First-principles data

Calculations on monoclinic Cs2CaAg2(SCN)6·2H2O (space group P2_1/c, No. 14) with r2SCAN+rVV10 yield a n(Cs 5p) per atom summed over filled states of 6.0, a VBM-referenced center of mass of the occupied Cs 5p partial DOS of -7.52 eV, a n(Ag 4d) per atom summed over filled states of 9.9, a VBM-referenced center of mass of the occupied Ag 4d partial DOS of -2.57 eV, a n(C 2p) per atom summed over filled states of 2.1 and a VBM-referenced center of mass of the occupied C 2p partial DOS of -4.46 eV. With r2SCAN with HSE06 band edges, we obtain for a Sc5Si3/Si (111) Schottky contact an n-type SBH of 0.167 eV and a p-type SBH of 0.952 eV. Calculations on tetragonal Ge2Pd7Sc (space group I4/mmm, No. 139) with r2SCAN meta-GGA yield a real part of the dielectric constant at a wavelength of 633 nm of 2.8 and an imaginary part of the relative permittivity at 633 nm of 26. Calculations on Ag2SiS3 (space group Cc) with PET-OMat-S (machine-learned potential) yield a G_VRH of 15.31 GPa, a VRH Young's modulus of 41.83 GPa, a polycrystalline Poisson's ratio ν (Hill average) of 0.366, a longitudinal wave velocity of the polycrystalline aggregate of 4.094 km/s, a polycrystalline transverse sound velocity of 1.879 km/s and a Debye temperature ΘD from the average sound velocity of 226.0 K. Calculations on WS2 (0001) with a PrAlO3 (0001) overlayer with r2SCAN+rVV10 yield a W_sep of 0.39 J/m^2, a shortest distance across the interface of 2.87 Å and an interfacial dipole energy of 0.01 eV. Calculations on monoclinic Cu3Si2Sr2 (space group C2/m, No. 12) with r2SCAN meta-GGA yield a heat of formation of -0.24 eV/atom. With r2SCAN meta-GGA, we obtain for Sc2Ti2N3 (space group R-3m) a D_calc of 4.57 g/cc, an atomization energy per atom of 6.37 eV/atom and a density of states at the Fermi level of 0.383 per eV per atom. With r2SCAN meta-GGA, we obtain for monoclinic P2SSe3Y6 (space group C2/m, No. 12) a (ρλ)_max (worst transport axis) of 31.9 ×10⁻¹⁶ Ω m². With r2SCAN+rVV10, we obtain for CoGa (110) with a ZrN (100) overlayer a W_sep of 2.40 J/m^2, a shortest distance across the interface of 1.98 Å and a ΔΦ (ZrN relative to CoGa) of -2.87 eV. Calculations on sulvanite Cu3NbSe4 (space group P-43m) with r2SCAN meta-GGA yield a heat of formation of -0.61 eV/atom. With r2SCAN+U, we obtain for trigonal MnNiO6Sb (space group P-31c, No. 163) a spin polarization P at the Fermi energy of -100 %. With HSE06 hybrid DFT, we obtain for cubic Rb4S4Sn (space group P-43n, No. 218) a calculated lowest direct bandgap of 3.67 eV, a calculated Eg (with SOC) of 3.66 eV and a calculated minimum vertical band gap in the presence of SOC of 3.66 eV. With r2SCAN meta-GGA, we obtain for hexagonal Os2ReRu (space group P-6m2, No. 187) a calculated electronic band gap of 0.00 eV. With r2SCAN meta-GGA, we obtain for rhombohedral Cl6GeNa2Sn (space group R3, No. 146) (-1.5% uniaxial strain along [1-100]) a softest optical mode frequency at q = 0 (negative if unstable) of 41.40 cm^-1, an average ε∞ of 2.832 and a directionally averaged long-wavelength refractive index of 1.683. With r2SCAN meta-GGA, we obtain for orthorhombic Ba2O5Zr2 (space group Imma, No. 74) a shear modulus of elasticity of 78.2 GPa, an E of 193 GPa, a negative ratio of transverse to axial strain of 0.23, a D_calc of 5.96 g/cc, a bulk modulus B of 119 GPa and an A^U of 0.15. Calculations on trigonal F6KNaRh (space group P312, No. 149) with r2SCAN shifted to the HSE06 gap yield a calculated offset of the absorption onset above the band gap of 0.02 eV, an absorption threshold for vertical transitions at α = 10 μm⁻¹ of 5.22 eV, a direct contribution to the absorption coefficient at 589 nm of 0.00 per μm and a theoretical maximum power conversion efficiency of a 0.5 μm thick solar cell from direct absorption of 3.8 %. Calculations on O on F's site in AsSF (space group P21/m) with r2SCAN+rVV10 with HSE06 band edges (remark: further charges may be stable) yield a number of unpaired electrons in the 0 charge state of 1 and a number of unpaired electrons in the -1 charge state of 0.00. Calculations on orthorhombic AcO6PaTh (space group Imm2, No. 44) with r2SCAN meta-GGA yield a heat of formation of -3.99 eV/atom. Calculations on rhombohedral AsO3Sc (space group R3m, No. 160) (at 600 K) with r2SCAN meta-GGA yield a 100 × F_cubic/F_harmonic at classical thermal displacements of 20, a % of heat-carrying phonon scattering from 4ph processes of 15 and a wave-like tunneling share of κL in percent of 5. Calculations on rhombohedral Cu2Mg2Sn2Sr (space group R-3m, No. 166) with r2SCAN meta-GGA yield a nearest-neighbour Cu–Sn distance of 2.65 Å, a nearest-neighbour Mg–Cu distance of 2.78 Å and a nearest-neighbour Sr–Sn distance of 3.43 Å. With HSE06 hybrid DFT, we obtain for Co interstitial migration in rock-salt MgO (q=0, unpaired electrons: 1) an energy barrier for three-dimensional migration of 0.14 eV. Calculations on tetragonal Os2Ti3Zn (space group P4/mmm, No. 123) with r2SCAN meta-GGA yield a D_calc of 11.04 g/cc, a decomposition energy (negative if stable) of 1 meV atom⁻¹, an atomization energy per atom of 5.92 eV/atom and a density of states at the Fermi level of 0.17 per eV per atom. Calculations on Cr4MnGa (space group C2/m) with r2SCAN meta-GGA yield an unscreened plasma frequency of 2.49 eV, a r.m.s. Fermi speed of 2.01 ×10⁵ m/s, a resistivity–mean free path product (ρλ) of 17.7 ×10⁻¹⁶ Ω m², a lowest Drude plasma frequency of 2.09 eV, an ωp,max of 3.07 eV and a ρλ along the most favorable axis of 13.3 ×10⁻¹⁶ Ω m². With r2SCAN+U+rVV10, we obtain for Pb2VCl6 (space group R-3) an electric field gradient Vzz at Pb of 5.54 ×10²¹ V/m², a η of the EFG at Pb of 0.00, an electric field gradient Vzz at V of -0.087 ×10²¹ V/m², a η of the EFG at V of 0.00, a magnitude of CQ(V) of 0.110 MHz and a highest zero-field quadrupole resonance frequency of the V nuclei of 0.023 MHz. Calculations on CdGeAs2 (101) with a BaTiSi3O9 (0001) overlayer with r2SCAN+rVV10 yield a shortest distance across the interface of 2.21 Å. With HSE06 + SOC, we obtain for hexagonal BaSiZn (space group P6_3/mmc, No. 194) a Seebeck coefficient S of the undoped material at 300 K of 1 μV K⁻¹. With r2SCAN meta-GGA, we obtain for ReSi on Si(001), with segregated C an interfacial energy of 1.52 J/m^2. Calculations on conduction-band electrons in cubic Cs2H6Pt (space group Fm-3m, No. 225) with HSE06 + SOC yield a peak thermoelectric power factor per relaxation time at 300 K of 15 ×10¹⁰ W/(m K² s), a peak thermoelectric power factor per relaxation time at 600 K of 38 ×10¹⁰ W/(m K² s) and a peak thermoelectric power factor per relaxation time at 900 K of 55 ×10¹⁰ W/(m K² s). Calculations on orthorhombic AuHgITe (space group Pmma, No. 51) with HSE06+D3 yield a calculated electronic band gap of 1.24 eV. Calculations on tetragonal CoIn4Mg (space group I4/mcm, No. 140) with r2SCAN meta-GGA yield a magnetic moment of 0.00 Bohr magnetons per atom. Calculations on orthorhombic RuSe3Y4 (space group Cmmm, No. 65) with r2SCAN meta-GGA yield an electric field gradient Vzz at Ru of 21.2 ×10²¹ V/m², a η of the EFG at Ru of 0.49, a magnitude of CQ(Ru) of 236 MHz and a highest zero-field quadrupole resonance frequency of the Ru nuclei of 67.7 MHz. With r2SCAN+rVV10 with HSE06 band edges, we obtain for the Si2N2O (100)/Ba2ZrO4 (110) heterojunction, fit 2 a valence band discontinuity ΔEv (positive if higher in Si2N2O) of -0.0553 eV and a conduction band discontinuity ΔEc (positive if higher in Si2N2O) of 1.99 eV.